Simulation summary

With DFT-r2SCAN, we obtain for ordered AlSb0.125As0.875 (space group F-43m, #216) a mean on site force constant (Al) of 156 N/m, a mean on site force constant (Sb) of 187 N/m and a mean on site force constant (As) of 169 N/m. With DFT-r2SCAN, we obtain for a (10-17) slab of hexagonal zinc metatitanate a surface energy of 0.84 J/m².